Computed values

Calculations on Ni12MnCr3 [P4/mmm] with r²SCAN yield a magnetic moment at the Mn site of 3.57 Bohr magnetons.

Calculations on a (100)-oriented surface of Ti2Ca2BaO7 [I4/mmm] with r²SCAN yield a surface energy per unit area of 1.1 J/m².

With r²SCAN, we obtain for La2MgO2Se2 [P-4m2] (remark: signs depend on the cell's orientation) an ionic contribution to the Pockels coefficient r51 of 0.13 pm/V and an ionic contribution to the Pockels coefficient r13 of 0.29 pm/V.

With r²SCAN, we obtain for Ba4Sr2Lu3Bi3O18 [Cm] an electronic contribution to the dielectric constant of 4.54, a lowest optical phonon frequency at Γ of 10 cm⁻¹, a highest Γ-point phonon frequency including LO–TO splitting of 687 cm⁻¹ and a lowest polar transverse optical phonon frequency ωTO of 10 cm⁻¹.

With r²SCAN, we obtain for CdO [Fm-3m] (+2.25% uniaxial strain along [001]) a lowest optical phonon frequency at Γ (imaginary shown as negative) of 206.6 cm⁻¹.

With r²SCAN+U, we obtain for Sr2NpZrO6 [C2/m] a mean atomic volume of 15 Å^3/atom.

With r²SCAN, we obtain for Y4SSe5 [C2/m] a mean atomic volume of 28 Å^3/atom.

Calculations on the (105) surface of Hf2Cd [I4/mmm] with r²SCAN yield a surface energy per unit area of 1.7 J/m².

Calculations on GaMnSi [P4/nmm] with r²SCAN yield an enthalpy of formation of -0.2 eV per atom.

With r²SCAN+U, we obtain for Cu6GdNaO8 [Pm-3] a maximum local magnetic moment of 6.87 Bohr magnetons, a saturation magnetic polarisation Js of 0.00 T and an energy of the lowest non-ferromagnetic order relative to the ferromagnetic state of -63.4 meV per magnetic atom.

Calculations on alpha-AgSbS2 [C2/c] with r²SCAN yield a high-frequency dielectric constant ε∞ (r2SCAN) of 9.25.

With r²SCAN with spin–orbit coupling, we obtain for La2MnNi3P4 [P-4m2] a magnetocrystalline anisotropy coefficient of -0.25 MJ/m³ and a magnetic anisotropy energy (MAE) of -0.25 meV per magnetic atom.

With r²SCAN+rVV10, we obtain for Ga2PtCoTe6 [P-31m] a maximum local magnetic moment of 2.00 Bohr magnetons, a saturation magnetic polarisation Js of 0.00 T, an abs(P(EF)) of 0.00 % and an energy of the lowest non-ferromagnetic order relative to the ferromagnetic state of -67 meV per magnetic atom.

Calculations on Cu at infinite dilution in IrV2B2 [Pnnm] with r²SCAN (remark: it replaces Ir) yield a heat of solution ΔH_sol at the solubility limit of 0.62 eV and a solute relaxation volume of -2.7 Å³ per solute atom.

With r²SCAN, we obtain for Zn3Ru [I4/mmm] a shear elastic modulus of 72 GPa and an elastic modulus (E) of 187 GPa.

Calculations on a (10-17)-oriented surface of Zr8C3O2 [R-3m] with r²SCAN yield a surface energy per unit area of 2.2 J/m².